Computed values

Within r2SCAN with HSE06's shift, amorphous zinc gallium tin indium oxide (Zn0.33Ga0.31Sn0.24In0.12O1.455) (remark: a learned potential made the glass) is found to have a refractive index at 633 nm of 2.031.

amorphous SiC0.087 (2.266 g/cm3) was studied in r2SCAN with HSE06's shift (remark: a learned potential made the glass; this method failed a lab check: refractive index), where its refractive index at 633 nm equals 4.156.

amorphous zinc hafnium tin oxide (Zn0.66Hf0.17Sn0.17O1.34) was studied in r2SCAN with HSE06's shift (remark: a learned potential made the glass), where its refractive index at 633 nm equals 2.051.

Within r2SCAN with HSE06's shift, amorphous Si77C15N8 at 2.484 g/cm³ (remark: a learned potential made the glass; this method failed a lab check: refractive index) is found to have a refractive index at 633 nm of 3.621.